Ca2MgBi2 (Cmc21) was studied in r²SCAN+rVV10, where its mean vibrational wavenumber of the Ca sublattice equals 145 cm^-1, its mean vibrational wavenumber of the Mg sublattice equals 215 cm^-1 and its mean vibrational wavenumber of the Bi sublattice equals 71 cm^-1.
Within r²SCAN+rVV10, Y4SnSbSe2 (P2/m) is found to have a DOS(EF) (with SOC) of 0.25 per eV per atom.
non-crystalline Hf0.54Y0.38Al0.08O1.309N0.307 was studied in r²SCAN+rVV10 (remark: a learned potential made the glass; this method failed its lab check; its conductivities tend to be low), where its kAF (T = 600 K) equals 0.923 W m⁻¹ K⁻¹.
Within DFT-r2SCAN, ordered KIn0.5Ga0.5S2 (C2/c) is found to have a net magnetization of 0.0 μB per atom.
Within r²SCAN+SOC, holes in AgPdAuF6 (P42nm) (remark: The undoped crystal's own electrons and holes change the coefficient by 10 μV/K or more up to 10¹⁸ per cm³ at 300 K, up to 10²⁰ at 600 K and up to 10²¹ at 900 K, and the second set's often at heavier doping and lower temperature too. Those values, of which some even have their sign reversed, hang on the gap, and on giving electrons and holes the same relaxation time. r2SCAN usually makes a gap too narrow. HSE06 gives these bands a gap of 1.04 eV; The holes are so heavy that they may hop rather than move in bands, which the calculation assumes) is found to have a S (300 K, doping 1e+18 cm⁻³) of 761 uV/K, a S (300 K, doping 1e+19 cm⁻³) of 579 uV/K, a S (300 K, doping 1e+20 cm⁻³) of 381 uV/K and a S (300 K, doping 1e+21 cm⁻³) of 181 uV/K.
Ag2TlPO4 (I-42m) was studied in DFT-r2SCAN, where its wavenumber of the lowest-lying optical phonon at the Brillouin zone centre (negative if imaginary) equals 11.73 cm^-1.
Mg4BeCdTe6 (Cm) was studied in GW (G0W0 from PBEsol), where its calculated band gap equals 3.2 eV.
Within DFT-r2SCAN, Ag6GaAl (P4/mmm) is found to have a R(450 nm) of 71 %, a R(550 nm) of 83 %, a R(633 nm) of 85 % and a R(650 nm) of 86 %.